Simulation summary

1. tetragonal Ni2RhTi (space group P4/mmm, no. 123): r2SCAN+SOC orbital moment μ_L of Ti for spins parallel to the c axis -0.003 μ_B, local orbital moment on Ti for spin quantisation along the a axis -0.003 μ_B, local orbital moment on Ni for spin quantisation along the a axis 0.022 μ_B
2. orthorhombic Ca2Pb4Se3Te3 (space group Pmmn, no. 59), 2 + 2 superlattice: DFT (PBEsol) ΔH_f -0.88 eV per atom
3. alpha-trimanganese tetroxide: r2SCAN+U volume magnetization μ_0M 0.00 T, ferromagnetic stabilization energy relative to the lowest competing magnetic order -44 meV per magnetic atom; vs expt.: saturation magnetisation = 0.274 T (body-centred tetragonal, 0 K)
4. cubic Rh3V (space group Pm-3m, no. 221): r2SCAN meta-GGA elastic stiffness constant C11 444 GPa, elastic stiffness constant C12 198 GPa, elastic stiffness constant C44 212 GPa